{"compound": "Na4Ce3PaTe8", "space_group": "R-3m, rhombohedral", "method": "r2SCAN+rVV10", "magnetization M [μB/atom]": 0.31}
{"compound": "Cu2PdO4", "space_group": "P-1, triclinic", "method": "DFT (r2SCAN)", "energy above the convex hull [meV/atom]": 81, "E_coh [eV atom⁻¹]": 3.88, "ρ [g cm⁻³]": 6.72}
{"compound": "Rb2FeI4", "space_group": "P21", "method": "r2SCAN+U+rVV10", "absolute local spin moment on Fe including SOC [μ_B]": 3.57}
{"compound": "PbSiGe2", "space_group": "Amm2, orthorhombic", "system": "uniaxial strain ∥ [100]: +0.8%", "method": "DFT (r2SCAN)", "longest Si–X distance (X = first-shell neighbor) [Å]": 2.694, "mean transverse strain ε_trans [%]": -0.192}
{"compound": "NiPS4", "space_group": "P-1", "method": "r2SCAN+rVV10", "vib. free energy (50 K) [meV/atom]": 49, "vib. free energy (100 K) [meV/atom]": 45, "vib. free energy (200 K) [meV/atom]": 28, "vib. free energy (298 K) [meV/atom]": 3, "vib. free energy (600 K) [meV/atom]": -114, "vib. free energy (1000 K) [meV/atom]": -326}
{"compound": "Ta2AgB3", "space_group": "Pmmn, orthorhombic", "method": "r2SCAN+rVV10", "formation enthalpy [eV atom⁻¹]": -0.59}
{"compound": "Mg4ZnS2Te2Se", "space_group": "Cm, monoclinic", "method": "DFT (r2SCAN)", "ρ [g cm⁻³]": 3.502, "average distance from each atom to its closest neighbor [Å]": 2.500, "lattice parameter a [Å]": 21.85, "lattice constant b [Å]": 4.237, "c-axis length [Å]": 5.964, "lattice angle β of the conventional cell [deg]": 105.6}
{"compound": "Sr2Ni(SeO3)3", "space_group": "P-1, triclinic", "method": "r2SCAN+U", "ratio of bulk to shear moduli (K/G)": 1.96, "longitudinal acoustic velocity [km s⁻¹]": 4.25, "transverse acoustic velocity [km s⁻¹]": 2.34, "Debye-averaged speed of sound [km s⁻¹]": 2.61, "TD [K]": 315, "minimum lattice thermal conductivity [W/m·K]": 0.82}
{"compound": "Bi2ScO4F", "space_group": "C2/m", "method": "DFT (PBEsol)", "average volume per atom [Å^3/atom]": 13.4}
{"compound": "C15H12Br2N2O3", "space_group": "Cc, monoclinic", "system": "Cl substitutional on O, 4a site (0.22, 0.09, 0.71), in equilibrium with the host's decomposition products", "method": "r2SCAN+rVV10 with HSE06 band edges", "charge-state +1 formation energy (EF at the VB maximum) [eV]": 0.05, "charge-state 0 formation energy (EF at the VB maximum) [eV]": 1.76, "charge-state -1 formation energy (EF at the VB maximum) [eV]": 4.90}
{"compound": "ZrTiV10", "space_group": "C2/m, monoclinic", "method": "DFT (PBEsol)", "transverse sound velocity vt of the polycrystalline aggregate [km s⁻¹]": 1.914, "Debye temperature derived from elastic moduli [K]": 269.1}
{"compound": "amorphous Si–O (33.3 at.% Si and 66.7 at.% O)", "system": "S substitutional on Si, average over sites", "method": "hybrid DFT (HSE06)", "remark": "this method failed its lab check; a learned potential made the glass; HSE06 spreads holes too much in silica", "U_eff (q = +1) [eV]": -1.06, "U_eff (q = 0) [eV]": 3.56}